r2SCAN+rVV10 shifted to the HSE06 gap run on C12H24CdCl6N4O2 (#2) finished: threshold energy for direct absorption of 1 per micrometer = 3.89 eV, theoretical E_onset − E_g = 0.03 eV, threshold energy for direct absorption of 10 per micrometer = 5.04 eV, optical absorption coefficient for vertical transitions at a wavelength of 589 nm = 0.00 per μm, ideal solar cell efficiency for a 0.5 μm thick absorber with direct absorption only = 0.1 %
r²SCAN run on BiO3Ra (#12) finished: energy above hull (E_hull) = 0.0 meV atom⁻¹, E_coh = 4.39 eV/atom, density = 9.38 g/cm3, formation energy with SOC = -1.841 eV/atom
HSE run on BaH4Pd (#63) finished: theoretical VBM–CBM gap = 0.00 eV
r²SCAN run on BCo4U (#191) finished: ρλ along the worst axis = 13.8 ×10⁻¹⁶ Ω m², spin polarization P of the electric current = 40 %
r2SCAN with HSE06 band edges run on O16Sn7Ti (#71), Ti self-interstitial (remark: further charges may be stable) finished: FWHM at room temperature of the luminescence from hole capture by a centre of charge +3 = 0.67 eV
r²SCAN run on B6Co20Ta3 (#225) finished: magnetic moment per atom = 0.79 Bohr magnetons per atom
GGA-PBEsol run on BiCoHf3 (#11) finished: density of states N(E) averaged over approximately E_F ± 0.2 eV = 0.780 states/eV per atom
HSE run on Cu3Pd4Sb (#51) finished: theoretical VBM–CBM gap = 0.00 eV
r²SCAN run on In2MoNi9 (#123) finished: spectral width of the indefinite-permittivity range = 0.00 eV, mean interband ε″ (800–2500 nm) = 69
r2SCAN+rVV10 run on BaO (#176) finished: m_h* (ab plane) = 2.7 mₑ, hole mass parallel to the c-axis = 1.5 mₑ
HSE run on BeHgS2 (#8) finished: theoretical lowest direct bandgap = 2.07 eV, theoretical E_g (with SOC) = 2.07 eV, theoretical minimum direct band gap with spin-orbit coupling = 2.07 eV
r2SCAN+rVV10 run on BaCa2Te3 (#164) finished: dE_g/dP = -67.8 meV/GPa, theoretical dE_g/d ln V = 2.58 eV, theoretical change in the smallest direct energy gap per unit volumetric strain = 1.74 eV, bulk modulus B = 38.1 GPa
r²SCAN run on AlAuNb (#107) finished: DOS(E_F) (with SOC) = 0.60 per eV per atom
r²SCAN run on BFe2Nb (#63) finished: elastic shear modulus = 141 GPa, modulus of elasticity = 346 GPa, lateral contraction ratio ν = 0.23, density = 7.98 g/cm3, bulk modulus B = 212 GPa, universal anisotropic index = 0.37
r2SCAN + SOC run on AsBeGeP (#24) (remark: The undoped crystal's own electrons and holes change the coefficient by 10 μV/K or more up to 10¹⁸ per cm³ at 900 K, and the second set's often at heavier doping and lower temperature too. Those values hang on the gap, and on giving electrons and holes the same relaxation time. r2SCAN usually makes a gap too narrow. HSE06 gives these bands a gap of 1.32 eV) finished: a-axis electrical conductivity per relaxation time σ/τ of the undoped material at 600 K = 0.00071 ×10¹⁸ per Ω m s, a-axis electrical conductivity per relaxation time σ/τ of the undoped material at 900 K = 0.029 ×10¹⁸ per Ω m s, intrinsic b-axis conductivity per unit relaxation time (σ_b/τ) at T = 600 K = 0.00070 ×10¹⁸ per Ω m s, intrinsic b-axis conductivity per unit relaxation time (σ_b/τ) at T = 900 K = 0.028 ×10¹⁸ per Ω m s, ratio of c-axis electrical conductivity to relaxation time at 600 K without doping = 0.00047 ×10¹⁸ per Ω m s, ratio of c-axis electrical conductivity to relaxation time at 900 K without doping = 0.020 ×10¹⁸ per Ω m s
r2SCAN+rVV10 shifted to the HSE06 gap run on CrSe3Sn (#148) finished: theoretical E_onset − E_g = 0.55 eV, threshold energy for direct absorption of 10 per micrometer = 1.78 eV, optical absorption coefficient for vertical transitions at a wavelength of 589 nm = 21 per μm, ideal solar cell efficiency for a 0.5 μm thick absorber with direct absorption only = 16.8 %
r2SCAN with HSE06 band edges run on KH (Fm-3m), Na on K's site (remark: further charges may be stable) finished: trap level E_t − E_v (2+/0) = 1.52 eV, trap depth E_c − E_t (2+/0) = 2.98 eV
r2SCAN+rVV10 run on Cl3Sb (#62) finished: stiffness coefficient c11 = 14.1 GPa, stiffness coefficient c12 = 7.9 GPa, stiffness coefficient c13 = 9.4 GPa, stiffness coefficient c22 = 23.0 GPa, stiffness coefficient c23 = 4.4 GPa, stiffness coefficient c33 = 18.1 GPa
r2SCAN+rVV10 run on PbTe2 (#140) finished: density of states N(E) averaged over approximately E_F ± 0.2 eV = 0.061 states/eV per atom
r2SCAN+rVV10 run on Cr2K2MnSe6 (#12) finished: theoretical VBM–CBM gap = 0.45 eV
GGA-PBEsol run on Fe2MoRu (#123) (remark: not the ground state) finished: density = 10.51 g/cm3, avg. NN distance r_NN = 2.581 angstrom, unit cell dimension a = 3.663 angstrom, c = 3.637 angstrom, mean bond length between the Mo site and its 12 nearest neighbours = 2.584 angstrom
r2SCAN + SOC run on SSeTlY (#186) finished: r2SCAN+SOC band gap = 1.39 eV
r²SCAN run on AlSi2Tm2 (#71) finished: Tm 5d partial density of states at the Fermi level per eV per Tm atom = 0.71, Al 3p partial density of states at the Fermi level per eV per Al atom = 0.15, Si 3p partial density of states at the Fermi level per eV per Si atom = 0.20
r²SCAN run on As6HfSc5 (#12) finished: D(E_F) = 0.18 per eV per atom